DFT results

| formula | symmetry | functional | −Re(ε)/Im(ε) at a wavelength of 800 nm | reflectivity R(λ = 800 nm) [%] | luminous transmittance in daylight (10 nm film) [%] | polarization contrast in reflectance at 800 nm [points] |
|---|---|---|---|---|---|---|
| Li2SrSi (lithium strontium silicide) | Pmmn, no. 59 | DFT-r2SCAN | 0.00 | 42 | 21 | 10 |